tetragonal V2MoFe in P4/mmm
functional: r²SCAN
resistivity times mean free path along worst axis: 8.92 ×10⁻¹⁶ Ω m²
spin polarisation of current: -19 %

monoclinic PtCu2Sn8 in C2/m
functional: r²SCAN
absorption of a small sphere in water (400 to 700 nm): 12 μm²/μm³
absorption of a small sphere in water (700 to 1350 nm): 3.0 μm²/μm³

monoclinic CsSbO2(010) surface in C2/c, outermost layer Cs, subsurface Sb, from the bulk band edges
functional: HSE
surface ionization energy: 4.05 eV

lanthanum zirconate pyrochlore, Zr vacancy (VZr)
functional: HSE
transition level above valence band (+4/+3): 0.77 eV
transition level below conduction band (+4/+3): 4.83 eV
transition level above valence band (+3/+1): 1.50 eV
transition level below conduction band (+3/+1): 4.10 eV

CsRbAl2F8 in R-3
functional: r²SCAN
distance to the next valence band: 0.00 eV

tetragonal TiGa3(112) contact to tetragonal CaMoO4(001)
functional: r2SCAN+rVV10 with HSE06 band edges
remark: this method failed a lab check: a barrier's change between two metals on one substrate
electron barrier: 0.463 eV
hole barrier: 4.36 eV

orthorhombic Y2Cu2Al in Immm
functional: r²SCAN
states at the Fermi level: 0.69 per eV per atom

rhombohedral CaPdF6(01-12) covered by tetragonal PdHg(101)
functional: r2SCAN+rVV10
shortest distance across: 2.19 Å
interface dipole: -1.75 eV

trigonal EuZn2P2 in P-3m1
functional: r²SCAN
volume: 19.7 Å³/atom

rhombohedral NiMnTe3 in R-3
functional: r²SCAN
electrons per atom (filled shells, Te 5p): 4.4
band centre from the Fermi level (filled shells, Te 5p): -3.30 eV

triclinic manganese tribromide (MnBr3) in P-1
functional: HSE
sizes of the largest moments within atomic spheres (Mn): 3.93 μB

alpha-nickel monosulfide in P63/mmc
functional: BEEF-vdW
bulk modulus: 101 GPa
observed: bulk modulus = 156 GPa (NiAs type, isothermal, powder XRD)

cubic Ra2MgPuO6 in Fm-3m
functional: r2SCAN+U
nearest neighbours (Pu–O): 2.08 Å
nearest neighbours (Mg–O): 2.16 Å
nearest neighbours (Ra–O): 2.99 Å

Sr2CaI6, 2D slab
functional: HSE
lattice constant a: 4.720 Å
lattice constant b: 24.60 Å
height between the outermost atoms: 3.601 Å

tetragonal hafnium germanate (HfGeO4) in I41/amd, valence-band holes
functional: HSE06 + spin-orbit coupling
highest power factor over relaxation time (300 K): 31 ×10¹⁰ W/(m K² s)
highest power factor over relaxation time (600 K): 54 ×10¹⁰ W/(m K² s)
highest power factor over relaxation time (900 K): 63 ×10¹⁰ W/(m K² s)

tetragonal Mg7Cd8Zn16SnTe32 in P-42m
functional: HSE
net magnetic moment: 0.00 μB/atom